Calculated properties

Q: What does r²SCAN+U give for TiCuF$_6$ (P$\bar{1}$)?
A: The mean Bader basin volume (Cu) is 8.6 Å³, the mean Bader basin volume (Ti) is 6.5 Å³ and the mean Bader basin volume (F) is 14.3 Å³.

Q: What does r²SCAN give for Sr4Zn3Si (Pmm2)?
A: The mean Bader basin volume (Sr) is 24.0 Å³, the mean Bader basin volume (Zn) is 36.5 Å³ and the mean Bader basin volume (Si) is 39.5 Å³.